Within r²SCAN, LaAu2Cd9 [I41/amd] is found to have a unit cell volume of 1042 Å³ and a number of atoms in the cell of 48.
Within r²SCAN, Y2N [I41/amd, tetragonal] is found to have a unit cell volume of 249.8 Å³, a number of atoms in the cell of 12 and a volume per atom of 20.82 Å³.
Nb2PdSe6 [C2/m, monoclinic] was studied in r2SCAN+D3(BJ), where its unit cell volume equals 396.6 Å³ and its number of formula units Z equals 2.
Within MACE-MPA-0 (machine-learned potential), FeNi3 [P-6m2, hexagonal] is found to have a unit cell volume (4 atoms) of 44.66 Å³.
Within GGA-PBEsol, TaLaO4 [I41/amd, tetragonal] is found to have a unit cell volume of 390.7 Å³ and a number of formula units Z of 4.
Within GGA-PBEsol, Zr [Fm-3m, cubic] is found to have a unit cell volume of 88.87 Å³ and a number of atoms in the cell of 4.
Within r²SCAN, VWZr2O8 [Cmmm, orthorhombic] is found to have a unit cell volume of 289.0 Å³ and a number of atoms in the cell of 24.
kesterite ZnAg2GeS4 [I-4, tetragonal] was studied in r²SCAN, where its unit cell volume (16 atoms) equals 343.5 Å³.
MgCa2NSb [P4/mmm, tetragonal] was studied in DFT-LDA, where its unit cell volume (5 atoms) equals 97.68 Å³.
Within r²SCAN, ZnFe3 [P63/mmc, hexagonal] is found to have a unit cell volume (8 atoms) of 97.68 Å³ and a volume per atom of 12.21 Å³.
BiCsS2 [R3m, rhombohedral] was studied in PBEsol+D3(BJ), where its unit cell volume (hexagonal axes, Z = 3) equals 341.6 Å³ and its volume per atom equals 28.47 Å³.
Sn2GePb9 [P3m1] was studied in DFT-LDA, where its unit cell volume (Z = 1) equals 420.2 Å³ and its volume per atom equals 35.02 Å³.